According to DFT (r2SCAN), hexagonal Y-Fe-Ru compound Y2Fe3Ru in P63/mmc has a magnetization M of 1.15 μ_B/atom.